Computed values

Q: What does r²SCAN give for Ga4PtBa (Pmma)?
A: The 4p-projected electron count per Ga site in the occupied bands is 2.2 and the gallium 4p band centre (filled states only, Fermi level at zero) is -3.55 eV.

Task: estimate the r²SCAN+U result for MnFeSiO4 (Pnma) (at 300 K).
Answer: phonon thermal conductivity along the a axis 2.3 W m⁻¹ K⁻¹, κL,b 4.8 W m⁻¹ K⁻¹ and phonon thermal conductivity parallel to c 4.4 W m⁻¹ K⁻¹

Q: What does GGA-PBEsol give for RhW4 (R-3m)?
A: The stiffness matrix element C33 is 548.5 GPa, the stiffness matrix element C44 is 99.39 GPa, the directionally averaged bare plasma frequency is 5.292 eV, the ħω_p,ab is 5.066 eV, the c-axis unscreened plasma energy is 5.716 eV and the direction-averaged resistivity scaling figure of merit (ρ0λ) is 7.522 10⁻¹⁶ Ω m².

Task: estimate the r²SCAN result for Al5Cu2NiCoRu (Amm2) (-3.6% uniaxial deformation along [001]).
Answer: density of states within about 0.2 eV of the Fermi energy 0.236 states/eV per atom, spin polarisation near the Fermi level 10.61 % and maximum local spin moment 0.698 Bohr magnetons

Q: What does r²SCAN+rVV10 give for U3Ba2S8 (C2/m)?
A: The formation energy is -2.0 eV atom⁻¹.

Task: estimate the r²SCAN+rVV10 result for IrLi2NaCl8 (P-1).
Answer: net spin moment 0.0 Bohr magnetons per atom

Q: What does r²SCAN+rVV10 give for a film of Cd (0001) on rock salt-structured TiC (001)?
A: The interface separation energy is 1.14 J m-2, the work of adhesion (capped at twice the metal surface energy) is 0.92 J m-2, the wetting angle θ is 0 deg and the interface spacing is 2.66 Å.

Task: estimate the HSE result for the (0 1 0) surface of β-nickel oxalate (outermost layer 2 O, subsurface C, from the bulk band edges).
Answer: surface ionization energy 9.3 eV

Task: estimate the r²SCAN result for RhIr5Ga6 (Cmmm).
Answer: formation energy -0.5 eV atom⁻¹

Q: What does r²SCAN give for GaAlZn4O7 (P6_3/mmc) (+3% biaxial (0001) strain at constant perpendicular cell length)?
A: The electron effective mass is 0.23 m₀.

Task: estimate the r²SCAN with HSE06 band edges result for antisite Lu on the Ta sublattice (LuTa) in M'-type lutetium tantalate (remark: further charges may be stable).
Answer: ZPL of the conduction-band-to-defect transition (initial charge state -1) 4.00 eV, relaxation energy E_rel (electron capture, initial charge -1) 1.00 eV, average phonon energy ⟨ħω⟩ for electron trapping at a defect of charge -1 49 meV, Huang–Rhys factor S (lower bound, electron capture, q = -1) 20.5, configuration-coordinate crossing-point barrier for electron capture by the -1 charge state 2.27 eV and emission peak energy for radiative electron capture in charge state -1 3.01 eV

Task: estimate the HSE result for I on Se's site in Mg2P2Se6 (R-3).
Answer: ε(+/0) − Ev 1.61 eV, Ec − ε(+/0) 1.39 eV, ε(0/-) − Ev 1.92 eV and Ec − ε(0/-) 1.09 eV

Task: estimate the r²SCAN result for SnInRhSr (R3m).
Answer: average QTAIM charge of Sr 1.37 e, average QTAIM charge of Rh -1.09 e, average QTAIM charge of In -0.02 e and average QTAIM charge of Sn -0.26 e

Task: estimate the r²SCAN + SOC result for Na5SbO5 (C2/c).
Answer: spin splitting of the valence band 0.00 meV, k-linear spin-splitting coefficient of the valence band 0.00 eV Å, spin splitting of the conduction band 0.00 meV and spin-splitting parameter α of the conduction band 0.00 eV Å

Task: estimate the r²SCAN result for AlCuNiHf (F-43m).
Answer: lowest zone-center optical phonon frequency (negative if imaginary) 129.2 1/cm

Q: What does r²SCAN give for potassium dodecahydro-closo-dodecaborate (Fm-3) (600 K)?
A: The phonon frequency below which 90% of the heat is carried is 97 1/cm.

Task: estimate the r²SCAN result for Sr2MgZn2Sn2P4O16 (P1).
Answer: energy above the convex hull 106 meV atom⁻¹, crystal binding energy relative to isolated atoms 5.12 eV atom⁻¹, calculated density 4.02 g/cm^3 and formation energy with SOC -2.386 eV atom⁻¹

Task: estimate the r²SCAN shifted to the HSE06 gap result for YLaTeO6 (P-31c).
Answer: static index of refraction (electronic only) 1.86, electronic contribution to the dielectric constant 3.47, index of refraction at 589 nm 1.89, zero-frequency electronic birefringence Δn(0) 0.059, birefringence at 589 nm 0.062 and Abbe value 44

Task: estimate the r²SCAN result for Ir3Ti2Mg (P4/mmm).
Answer: imaginary part of the dielectric constant due to interband transitions at 0.5 eV 25, imaginary part of the dielectric constant due to interband transitions at 0.75 eV 29, imaginary part of the dielectric constant due to interband transitions at 1 eV 31, imaginary part of the dielectric constant due to interband transitions at 1.25 eV 24, imaginary part of the dielectric constant due to interband transitions at 1.5 eV 18 and imaginary part of the dielectric constant due to interband transitions at 2 eV 24

Q: What does r²SCAN give for In2AgAu2Ni3 (Amm2) (using the Ni3Au2AgBi2 cell parameters)?
A: The avg. NN distance rNN is 2.690 Å and the average In-site bond length (12 nearest neighbors) is 2.971 Å.

Q: What does r²SCAN give for AlIrTi6 (Amm2)?
A: The aluminum electric field gradient (Vzz) is -0.83 ×10²¹ V/m², the η of the EFG at Al is 0.63, the magnitude of the Al quadrupole coupling constant is 2.93 MHz and the max. NQR freq. (Al) is 0.825 MHz.

Task: estimate the PBEsol+DMFT at 600 K with a fixed double counting, paramagnetic result for Al2Mn6MoTi3 (P3m1) (double counting: fixed, bands: pbesol, kelvin: 600).
Answer: paramagnetic DMFT band gap 0.0 eV, mass enhancement m*/m from DFT+DMFT 2.16, Sommerfeld parameter γ per f.u. in dynamical mean-field theory (DMFT) 79.1 mJ/(mol K²), largest long-lived local moment along one axis in paramagnetic DMFT 1.18 Bohr magnetons and largest instantaneous local magnetic moment along one axis from DMFT 2.36 Bohr magnetons

Task: estimate the r²SCAN result for the (1 0 1) surface of Co2HoSi2 (I4/mmm) (outermost layer Ho, subsurface Co and, on the other side, outermost layer Co, subsurface Si).
Answer: avg. surface energy γs 2.41 J m-2 and average tensile surface stress (τ11 + τ22)/2 0.9 N/m

Q: What does r²SCAN give for PtScSi (Pnma)?
A: The shear modulus of elasticity is 67.1 GPa, the Young's modulus (Y) is 177 GPa, the negative ratio of transverse to axial strain is 0.32, the calculated density is 8.95 g/cm^3, the bulk modulus is 157 GPa and the universal anisotropy index A^U is 0.50.